First-principles data

triclinic C₁₆H₂₀CoMo₆N₆O₂₂ (P-1)
functional: r2SCAN+rVV10
volume of the conventional unit cell: 724.9 Å³
number of formula units Z: 1

rhombohedral InAl₃Sb₃N (R3m)
functional: MACE-MPA-0 (machine-learned potential)
unit-cell volume (hexagonal axes): 594.2 Å³
number of atoms in the cell: 24

diamond (carbon)
functional: WC
unit-cell volume: 45.23 Å³
number of atoms in the cell: 8
volume per atom: 5.654 Å³

tetragonal ordered Ba₀.₁₂₅Ca₀.₈₇₅TiO₃ (I-4m2)
functional: HSE06
unit cell volume (80 atoms): 905.6 Å³
volume per atom: 11.32 Å³

monoclinic AgSbS₂ (silver antimony sulfide) (C2/c)
functional: HSE06
unit cell volume: 362.4 Å³
number of atoms in the cell: 16

orthorhombic SO₂ (sulfur dioxide) (Aea2)
functional: r2SCAN+rVV10
unit cell volume: 203.5 Å³
number of atoms in the cell: 12

InAlO3 (R3c)
functional: MACE-MPA-0 (machine-learned potential)
cell volume (hexagonal axes): 316.6 Å³
number of atoms in the cell: 30

A15 Nb3Ga (Pm-3n)
functional: PET-OMat-S (machine-learned potential)
volume of the conventional unit cell (8 atoms): 140.0 Å³
volume per atom: 17.50 Å³

monoclinic AgCuBa₃ (C2/m)
functional: r2SCAN+rVV10
unit cell volume (Z = 4): 818.8 Å³

rutile tin dioxide
functional: PBEsol
cell volume (Z = 2): 73.29 Å³

antiperovskite SnSc₃C
functional: PBEsol
cell volume V: 90.16 Å³
number of formula units Z: 1
volume per atom: 18.03 Å³

Ho2Co3Ga5 (Ibam)
functional: r²SCAN
cell volume V (Z = 4): 638.4 Å³